Calculated properties

formula; space group; method; remark; result
NaLiGe2Ta2O10; #5; PBEsol; -; "unit cell volume 399.1 Å³; number of atoms in the cell 32"
Ni2CuSn; #59; PET-OMat-S (machine-learned potential); -; "unit cell volume (Z = 2) 106.2 Å³; volume per atom 13.28 Å³"
PdTa2S6; #12; r2SCAN+rVV10; -; "unit cell volume 351.0 Å³; number of atoms in the cell 18"
HfSnS4; #12; PBE+D3(BJ); -; unit cell volume (12 atoms) 267.4 Å³
MgIrCuZn; #47; SevenNet-l3i5 (machine-learned potential); doubtful: it relaxed to a cell whose proportions differ from the given one's by over 8%; unit cell volume (4 atoms) 57.52 Å³
BiCdO2Cl; #63; r2SCAN+rVV10; -; unit cell volume (Z = 4) 354.0 Å³
Ca8MnGe2O14; Imm2; PBE+U; -; "unit cell volume 728.0 Å³; number of formula units Z 2"
Hf2In4Ga; #127; r2SCAN; -; "unit cell volume 311.1 Å³; number of formula units Z 2"
uvarovite (Ca3Cr2Si3O12); -; revTPSS; -; "unit cell volume 1744 Å³; number of atoms in the cell 160"
Pr2Ga2Ge; Immm; r2SCAN; -; unit cell volume (10 atoms) 239.5 Å³
Sr2ZnSbAs; #36; PET-OMat-S+D3(BJ) (machine-learned potential); -; unit cell volume (20 atoms) 582.2 Å³
Nb2C; #164; PBE; -; unit cell volume (Z = 1) 42.30 Å³